Q: What does r²SCAN give for rhombohedral Hg₄Hf₅N₄ (mercury hafnium nitride) (space group R3̄m, rhombohedral)?
A: The unit cell volume (hexagonal axes) is 636.5 Å³ and the number of formula units Z is 3.

Q: What does MACE-MPA-0 (machine-learned potential) give for BaHfP2O8 (space group P-3m1)?
A: The unit cell volume (12 atoms) is 188.1 Å³ and the volume per atom is 15.67 Å³.

Q: What does r²SCAN give for TiV4Si3 (space group I4/mcm)?
A: The unit cell volume (Z = 4) is 423.5 Å³.

Q: What does AM05 give for cubic vanadium monoxide (remark: not the ground state; doubtful)?
A: The unit cell volume (Z = 4) is 70.85 Å³.

Task: estimate the r²SCAN result for ScTiPd2 (space group Fm-3m).
Answer: unit cell volume 268.6 Å³, number of atoms in the cell 16 and volume per atom 16.79 Å³

Task: estimate the MACE-MPA-0 (machine-learned potential) result for tetragonal intermetallic Mn₅Co₃PtNi (space group P4mm, tetragonal).
Answer: unit cell volume 127.2 Å³, number of formula units Z 1 and volume per atom 12.72 Å³

Task: estimate the r²SCAN result for Hf2SnSiO8 (space group I-4m2).
Answer: unit cell volume (24 atoms) 284.5 Å³ and volume per atom 11.85 Å³

Task: estimate the r²SCAN result for tetragonal TlHoTe₄ (thallium holmium telluride) (space group P4/nbm, tetragonal).
Answer: unit cell volume 402.5 Å³ and number of formula units Z 2